K3FeCl5 [I422] by r²SCAN+U+rVV10 -> average Bader volume of K 20.9 Å^3, average Bader volume of Fe 13.2 Å^3, average Bader volume of Cl 33.3 Å^3
TlAg2MoCl6 [R-3] by r²SCAN+U+rVV10 -> average Bader volume of Tl 32.3 Å^3, average Bader volume of Ag 18.8 Å^3, average Bader volume of Mo 14.0 Å^3, average Bader volume of Cl 28.9 Å^3
C10H14CoN4O8 [P-1] by r²SCAN+rVV10 -> average Bader volume of Co 9.3 Å^3, average Bader volume of C 8.2 Å^3, average Bader volume of O 17.0 Å^3, average Bader volume of N 13.6 Å^3, average Bader volume of H 3.5 Å^3
C8H8Cu3Na2O16 [P-1] by r²SCAN+U+rVV10 -> average Bader volume of Na 8.2 Å^3, average Bader volume of Cu 9.3 Å^3, average Bader volume of H 6.9 Å^3, average Bader volume of C 6.4 Å^3, average Bader volume of O 15.5 Å^3
OZn [P4_2/mnm] by r2SCAN meta-GGA -> average Bader volume of Zn 10.9 Å^3, average Bader volume of O 13.7 Å^3
Mg3Rh3Zn2B [P-62m] by r2SCAN meta-GGA -> average Bader volume of Mg 5.2 Å^3, average Bader volume of Rh 20.8 Å^3, average Bader volume of Zn 18.4 Å^3, average Bader volume of B 8.1 Å^3
C6H8ClN3O2 [P2_1/c] by r²SCAN+rVV10 -> average Bader volume of C 8.1 Å^3, average Bader volume of H 5.7 Å^3, average Bader volume of O 15.7 Å^3, average Bader volume of N 11.4 Å^3, average Bader volume of Cl 29.1 Å^3
Ag2K2Se4Te [C2/m] by r²SCAN+rVV10 -> average Bader volume of K 21.2 Å^3, average Bader volume of Ag 19.9 Å^3, average Bader volume of Te 22.7 Å^3, average Bader volume of Se 32.9 Å^3